Mg1 O3 Zn2 in P-3m1, #164 was studied in DFT-r2SCAN, where its elastic constant (C11) equals 319 GPa, its elastic constant (C12) equals 122 GPa, its elastic constant (C13) equals 109 GPa, its elastic constant (C33) equals 334 GPa, its elastic constant (C44) equals 72.4 GPa and its elastic constant (C14) equals -25.0 GPa.
TiFeIr6 in P4/mmm was studied in DFT-r2SCAN, where its elastic constant (C11) equals 577 GPa, its elastic constant (C12) equals 118 GPa, its elastic constant (C13) equals 244 GPa, its elastic constant (C33) equals 468 GPa, its elastic constant (C44) equals 232 GPa and its elastic constant (C66) equals 117 GPa.
Within DFT-r2SCAN, terlinguaite (Hg2OCl) is found to have an elastic constant (C46) of 5.4 GPa.
C6H6BrN5 in P21 was studied in r2SCAN+rVV10, where its elastic constant (C46) equals -1.3 GPa.
P2 Se1 in Cm, #8 was studied in r2SCAN+rVV10, where its elastic constant (C46) equals -6.1 GPa.
Br10 Co1 Pr6 in P-1, #2 was studied in r2SCAN+rVV10, where its elastic constant (C44) equals 6.8 GPa, its elastic constant (C55) equals 9.0 GPa, its elastic constant (C66) equals 9.8 GPa, its elastic constant (C14) equals 0.2 GPa, its elastic constant (C15) equals -0.8 GPa and its elastic constant (C16) equals 2.0 GPa.
Cu1 Ru3 Y4 in P4/mmm, #123 was studied in DFT-r2SCAN, where its elastic constant (C11) equals 173 GPa, its elastic constant (C12) equals 85.0 GPa, its elastic constant (C13) equals 67.2 GPa, its elastic constant (C33) equals 183 GPa, its elastic constant (C44) equals 40.1 GPa and its elastic constant (C66) equals 59.2 GPa.
Within DFT-r2SCAN, As1 Bi1 Ca2 O6 in Cmc21, #36 is found to have an elastic constant (C44) of 35.8 GPa, an elastic constant (C55) of 36.0 GPa and an elastic constant (C66) of 14.6 GPa.
Within r2SCAN+U, anapaite (Ca2Fe(PO4)2·4H2O) is found to have an elastic constant (C11) of 113 GPa, an elastic constant (C12) of 50.6 GPa, an elastic constant (C13) of 34.5 GPa, an elastic constant (C22) of 134 GPa, an elastic constant (C23) of 42.9 GPa and an elastic constant (C33) of 140 GPa.
Within DFT-r2SCAN, TaIr4Al5 in P4/mmm is found to have an elastic constant (C11) of 423 GPa, an elastic constant (C12) of 126 GPa, an elastic constant (C13) of 154 GPa, an elastic constant (C33) of 325 GPa, an elastic constant (C44) of 146 GPa and an elastic constant (C66) of 114 GPa.
Sc5MgAu6 in Immm was studied in DFT-r2SCAN, where its elastic constant (C11) equals 167 GPa, its elastic constant (C12) equals 91.3 GPa, its elastic constant (C13) equals 68.9 GPa, its elastic constant (C22) equals 134 GPa, its elastic constant (C23) equals 87.6 GPa and its elastic constant (C33) equals 166 GPa.
Ag3 Ga1 La4 in P4/mmm, #123 was studied in DFT-r2SCAN, where its elastic constant (C11) equals 70.5 GPa, its elastic constant (C12) equals 45.0 GPa, its elastic constant (C13) equals 46.8 GPa, its elastic constant (C33) equals 71.4 GPa, its elastic constant (C44) equals 24.2 GPa and its elastic constant (C66) equals 27.7 GPa.
C14H16N2O8Zn in P-1, #2 was studied in r2SCAN+rVV10, where its elastic constant (C45) equals -7.5 GPa, its elastic constant (C46) equals 1.3 GPa and its elastic constant (C56) equals -0.3 GPa.
perovskite ScVO3 was studied in r2SCAN+U, where its elastic constant (C11) equals 457 GPa, its elastic constant (C12) equals 134 GPa, its elastic constant (C13) equals 150 GPa, its elastic constant (C22) equals 233 GPa, its elastic constant (C23) equals 145 GPa and its elastic constant (C33) equals 340 GPa.
Ba1 Ni1 Sn2 in Cmcm, #63 was studied in DFT-r2SCAN, where its elastic constant (C44) equals 41.4 GPa, its elastic constant (C55) equals 32.4 GPa and its elastic constant (C66) equals 35.4 GPa.
C11H15BF2 in P-1 was studied in r2SCAN+rVV10, where its elastic constant (C24) equals 2.0 GPa, its elastic constant (C25) equals -1.0 GPa, its elastic constant (C26) equals 2.1 GPa, its elastic constant (C34) equals 2.0 GPa, its elastic constant (C35) equals -1.7 GPa and its elastic constant (C36) equals -2.7 GPa.
Within r2SCAN+rVV10, La6As3TeSe2 in C2/m is found to have an elastic constant (C44) of 73.1 GPa, an elastic constant (C55) of 32.6 GPa, an elastic constant (C66) of 27.6 GPa, an elastic constant (C15) of 21.8 GPa, an elastic constant (C25) of -11.2 GPa and an elastic constant (C35) of -8.7 GPa.